| crystal | symmetry | functional | resistivity rise at 300 K [% per K] | resistivity at 77 K [μΩ cm] | resistivity of 8nm wire along best of three axes at 300 K [μΩ cm] | current weighted mean free path at 300 K [nm] | Drude lifetime at 300 K [fs] | electronic thermal conductivity by Wiedemann Franz at 300 K [W/(m K)] |
|---|---|---|---|---|---|---|---|---|
| Hf | P6₃/mmc | r2SCAN | 0.34 | 11 | 64 | 2.2 | 4.9 | 14 |
| Ni₄ScAs₂ | P4₂/mnm | r2SCAN | 0.37 | 5.4 | 29 | 5.3 | 16 | 20 |
| Y₂AsS | R3̄m | r2SCAN | 0.37 | 2.5 | 39 | 9.8 | 11 | 42 |
| antiperovskite InTi₃C | Pm3̄m | r2SCAN | 0.39 | 5.2 | 66 | 4.0 | 14 | 17 |
| Sc4Se3S2 | C2/m | r2SCAN | 0.37 | 7.2 | 71 | 4.6 | 9.4 | 14 |